First-principles data

Task: estimate the PBEsol+DMFT result for a (0001)-oriented Co₃Ga₂Al₂ surface in R3̄m (d_slab = 12.8 Å).
Answer: Sommerfeld coefficient 19.642 mJ/(mol K²)